Computed values

RS-DDH predicts that FrKGaAgCl6 in F-43m (on the lattice of FrKScAgCl6) has a calculated minimum direct band gap of 3.463 eV and a median of the optical transition energies of 11.48 eV.
evGW@r2SCAN gives wolframite-type scandium orthotantalate in P2/c a calculated minimum direct band gap of 6.852 eV.